Fe2TiSb (Fm-3m), j: 0.4, double counting: fixed, kelvin: 600 | PBEsol+DMFT at 600 K with J = 0.4 eV and a fixed double counting, paramagnetic | DMFT gap in the paramagnetic phase 0.0 eV | DMFT mass enhancement 1.8 | DMFT electronic specific heat coefficient per formula unit 38.9 mJ/(mol K²) | maximum persistent local moment μ_loc (one Cartesian component, paramagnetic DMFT) 0.5 Bohr magnetons | maximum root-mean-square z component of the instantaneous local moment in DMFT 1.60 Bohr magnetons
Ca5Pt2Bi (I4/mcm) | r2SCAN | magnetization M 0.0 μB/atom
Ru2MnSb (P4/mmm) | r2SCAN | ρ_calc 10.44 g/cc | crystal binding energy relative to isolated atoms 4.74 eV per atom | D(EF) 0.55 per eV per atom
KNO (P21/c) | r2SCAN (remark: without LO-TO splitting) | highest optical phonon frequency at Γ 1360 cm^-1